First-principles data

According to r²SCAN+rVV10, Re3Cs3S4I4 [Fm-3m] has a mean on site force constant (Cs) of 22 N/m, a mean on site force constant (Re) of 549 N/m, a mean on site force constant (S) of 181 N/m and a mean on site force constant (I) of 45 N/m.

According to DFT (r2SCAN), Sr4PtO6 [R-3c] has a mean on site force constant (Sr) of 129 N/m, a mean on site force constant (Pt) of 610 N/m and a mean on site force constant (O) of 152 N/m.

At the DFT (r2SCAN) level, KMnC3N3 [P21/c] shows a mean on site force constant (K) of 22 N/m, a mean on site force constant (Mn) of 310 N/m, a mean on site force constant (C) of 658 N/m and a mean on site force constant (N) of 589 N/m.

At the DFT (r2SCAN) level, K3PuO4(OH)2·2H2O [P21/c] shows a mean on site force constant (K) of 43 N/m, a mean on site force constant (Pu) of 909 N/m, a mean on site force constant (O) of 301 N/m and a mean on site force constant (H) of 245 N/m.